Calculated properties

optPBE-vdW gives tetragonal ordered Mg0.5Zn0.5GeP2 (space group I-4) a calculated bandgap energy of 1.1 eV.
DFT-LDA predicts that monoclinic bismuth disulfide (BiS2) (space group C2/m) (remark: doubtful: it includes the strain energy of another functional's geometry) has an E_form of -0.4 eV per atom.